Computed values

tetragonal ZrO2; CHGNet 0.3.0 (machine-learned potential); unit cell volume: 70.41 Å³; number of atoms in the cell: 6
ilmenite-type ZnSnO3; DFT (PBEsol); unit cell volume (hexagonal axes, 30 atoms): 342.2 Å³; volume per atom: 11.41 Å³
LiNbO3-type MgTiO3 (R3c); optB88-vdW; unit cell volume (hexagonal axes, Z = 6): 310.4 Å³; volume per atom: 10.35 Å³
cesium lanthanum thulium telluride (Cs3LaTm2Te6) (C2/m); r2SCAN+rVV10; unit cell volume (24 atoms): 947.3 Å³
ThAl (Pnma); r2SCAN meta-GGA; unit cell volume (Z = 4): 216.3 Å³
intermetallic Nb2Ru3In (P4/mmm); DFT (PBEsol); unit cell volume (Z = 1): 94.44 Å³
Zn4Sn3GeN8 (P1); HSE06 hybrid DFT; unit cell volume: 206.7 Å³; number of formula units Z: 1; volume per atom: 12.92 Å³
zirconium molybdenum ruthenium silicide (Zr2MoRu3Si3) (Amm2); DFT (PBEsol); unit cell volume: 269.2 Å³; number of formula units Z: 2; volume per atom: 14.96 Å³